DFT results

tetragonal NaLuS2 [I41/amd, No. 141]
functional: r²SCAN
volume of the conventional unit cell: 337.3 Å³
number of formula units Z: 4

ScZrRu2 [P4/mmm]
functional: HISS+SOC
unit-cell volume: 66.54 Å³
number of atoms in the cell: 4

hexagonal K2NaSb [P63/mmc, No. 194]
functional: r²SCAN
volume of the conventional unit cell: 300.5 Å³
number of atoms in the cell: 8

monoclinic TaW [C2/m, No. 12]
functional: r²SCAN
volume of the unit cell: 202.1 Å³
number of formula units Z: 6